DFT results

At the DFT (r2SCAN) level, Zr4MoAl3 (No. 123) shows a mean Bader charge (Zr) of 0.91 e, a mean Bader charge (Mo) of -1.25 e and a mean Bader charge (Al) of -0.80 e.
According to r2SCAN+U, Ag2MgNiF6 (No. 225) has a mean Bader charge (Ag) of 0.82 e, a mean Bader charge (Mg) of 1.79 e, a mean Bader charge (Ni) of 1.50 e and a mean Bader charge (F) of -0.82 e.